Simulation summary

Crystal; Symmetry; System; Theory; Remark; Total magnetic moment per atom [μ_B/atom]
B2 ScCo; -; -; hybrid DFT (HSE06); -; 0.00
CoPt7Si2; I4/mmm; -; DFT (LDA); -; 0.28
Rb2Cu3RhF12; R-3m; -; r²SCAN+U; -; 0.00
Na2AgMnF8; Cmmm; -; r²SCAN+U; -; 0.00
Zr4MnIr3; I4/mmm; -; DFT (r2SCAN); -; 0.39
Cd2Ga2S5; R3m; -; r²SCAN+rVV10; -; 0.00
FePtPdCu; I-4m2; -; MS2; -; 0.98
Na2NbReO6; P21/c; -; DFT (r2SCAN); -; 0.00
thallium nickelate; Pnma; (100) face, film thickness 10.6 Å; DFT-PBEsol; -; 0.05
Cr2NiAu; P4/mmm; -; DFT (r2SCAN); -; 0.00
Fe3CoPt2; P2/m; ε_biax = -1.2% in the (010) plane; DFT (r2SCAN); -; 1.92
Mo2Mn4Zn3C3; C2/c; -; DFT (r2SCAN); -; 0.00
V2Fe2C; P4/nmm; -; DFT (r2SCAN); -; 0.65
MgTiI4; P2/m; -; r²SCAN+U+rVV10; -; 0.00
AuIrF6; P-1; -; r²SCAN+rVV10; -; 0.25
YMn2Si3; Cmcm; -; DFT (r2SCAN); -; 0.00
Nb4VSi3; I4/mcm; -; DFT (r2SCAN); -; 0.00
TiZr2V; F-43m; -; DFT (r2SCAN); doubtful; 0.17
Hf3VN4; Pmmm; in the Hf3TiN4 lattice; BLYP; -; 0.00
BeBPS; Pmm2; -; hybrid DFT (HSE06); -; 0.00
GdLuO3; Pnma; -; DFT (r2SCAN); -; 0.00
Ti13N16; I-43m; -; DFT (r2SCAN); -; 0.00
ScMnRuSi2; I-4m2; -; SCAN+rVV10; -; 0.56
VRhPdCu; P4mm; -; DFT (r2SCAN); -; 0.00
ordered Zr0.75Ti0.25Fe2; R3m; -; DFT (r2SCAN); -; 1.17
hexagonal perovskite Ba3YbRu2O9; -; -; DFT (r2SCAN); -; 0.07
CsCrO2; Fd-3m; -; HLE17; -; 0.75
Sr2UNpO6; P2_1/c; -; r²SCAN+U; -; 0.50
(NO2)2(S3O10); Cc; -; r²SCAN+rVV10; -; 0.00
Ba3Sr4O7; R-3m; -; hybrid DFT (HSE06); -; 0.00
Co6OF11; Cm; -; r²SCAN+U; -; 0.06
AlZr4S8; F-43m; -; DFT (r2SCAN); -; 0.00